Simulation summary

crystal	space group	theory	electric field gradient V_zz at Sc [×10²¹ V/m²]	Sc-site field-gradient asymmetry parameter	Sc quadrupolar coupling constant C_Q (absolute value) [MHz]	max. NQR freq. (Sc) [MHz]	electric field gradient V_zz at Ru [×10²¹ V/m²]	Ru-site field-gradient asymmetry parameter
Sc2RuCu	No. 123	r2SCAN	2.23	0.63	11.9	2.44	-8.68	0.00